Calculated properties

1. Fe3Ir3Ga2 in Pmmm: r2SCAN + spin-orbit coupling magnetic anisotropy constant 4.12 MJ/m³, magnetic anisotropy energy 0.91 meV per magnetic atom
2. GaIF in P$\bar{1}$: r2SCAN+rVV10 energy above hull 71 meV/atom, cohesive energy 3.28 eV/atom, density 4.31 g/cm³, formation energy with spin-orbit coupling -1.480 eV/atom
3. CaZrPb$_2$O$_6$ in F$\bar{4}$3m: HSE06 hybrid DFT calculated smallest direct gap 4.188 eV, median energy of the optical transitions 8.059 eV
4. Ba$_3$AlO in Pm$\bar{3}$m: r2SCAN+rVV10 shear modulus 17.7 GPa, Young's modulus 45.6 GPa, Poisson ratio 0.29, density 4.69 g/cm³, hydrostatic bulk modulus 36.6 GPa, universal anisotropy index 0.20
5. ZrAgAl in P-6m2, (11-20) surface, 4.5 Å film: GGA-PBEsol work function 4.26 eV
6. bilayer ThTe3: r2SCAN+rVV10 normal stiffness 38.6 GPa/nm, shear stiffness 11.9 GPa/nm, gap between the layers' outermost nuclei 3.29 Å
7. Sc2Pd9Pt in P4/mmm: r2SCAN meta-GGA states at the Fermi level 0.68 per eV per atom
8. HgMo6S8 in R-3, (01-12) surface, ending in S over S and Mo: r2SCAN meta-GGA tensile surface stress averaged over directions 0.0 N/m
9. YbBr2 in Pbca, at 300 K: r2SCAN+rVV10 lattice thermal conductivity 0.92 W/(m K), isotopically pure lattice thermal conductivity 0.93 W/(m K), lattice thermal conductivity in 100 nm grains 0.77 W/(m K), lattice thermal diffusivity 0.65 mm²/s, isochoric heat capacity 1.42 MJ/(m³ K), heat capacity weighted anharmonic linewidth percent of frequency 3.4
10. Th3Sb4 in I-43d, temperature: 600, carriers: electrons, doping: 19: AMSET, without screening, in r2SCAN with spin-orbit coupling mobility of electrons at 600 K by AMSET 130 cm²/(V s), Seebeck coefficient with 10¹⁹ electrons per cm³ at 600 K by AMSET -69 μV/K, peak power factor with electrons at 600 K by AMSET 29.7 μW/(cm K²)
11. AmO$_2$(IO$_3$)$_2$ in P2$_1$/c: HSE06 hybrid DFT calculated least direct gap 2.99 eV
12. Ca$_4$NiO$_6$ in R$\bar{3}$c, (10$\bar{1}$1) slab, terminated by half a layer of Ni over O, from the bulk band edges: HSE06 hybrid DFT surface ionization energy 6.50 eV
13. Sr2FeTiO6 in P4/mmm: r2SCAN+U net moment 0.40 μB/atom
14. TbN in Fm-3m: r2SCAN meta-GGA electronic permittivity 11.9, ionic permittivity 167, refractive index 3.45, birefringence 0.000, reflectance below the gap 0.303, electronic polarisability 5.60 Å³ per formula unit
15. NaHfS$_2$ in R$\bar{3}$m: PET-MAD-S 1.6 (machine-learned potential) lowest optical phonon at the zone centre (negative if imaginary) 138.4 cm⁻¹
16. FrCdCl3 in P63/mmc, Te substituting for Cl, 1 in 18: EV93 calculated widest gap near the Fermi level 2.482 eV, calculated gap between filled and empty levels 0.784 eV